1. CrAg7 (Fm-3m): r²SCAN with spin–orbit coupling spin magnetisation 0.38 T
2. AgGaSeS (I212121), electrons: r²SCAN with spin–orbit coupling Seebeck coefficient at 600 K (doping 1e+18 per cm³) -340 μV/K, Seebeck coefficient at 600 K (doping 1e+19 per cm³) -160 μV/K, Seebeck coefficient at 600 K (doping 1e+20 per cm³) -51 μV/K